According to r²SCAN, SrCu3Si in Imma has a unit cell volume of 360.2 Å³, a number of atoms in the cell of 20 and a volume per atom of 18.01 Å³.
According to r²SCAN, the Y-Pt-In compound YPt4In4 in P6_3/mmc, no. 194 has a unit cell volume of 362.5 Å³, a number of formula units Z of 2 and a volume per atom of 20.14 Å³.
At the MACE-MPA-0 (machine-learned potential) level, LiF (lithium fluoride) shows a unit cell volume of 68.93 Å³ and a number of atoms in the cell of 8.
At the r²SCAN level, scandium hafnium niobium oxide (Sc6HfNb5O24) in P-1, no. 2 shows a unit cell volume (72 atoms) of 843.8 Å³ and a volume per atom of 11.72 Å³.